Simulation summary

Within WC, ScAuC2 (Amm2) (on the lattice of ScNiC2) is found to have a D(E) averaged from about 0.2 eV below to about 0.2 eV above E<sub>F</sub> of 0.233 states/eV per atom and a mean Fermi speed of 4.393 10⁵ m/s.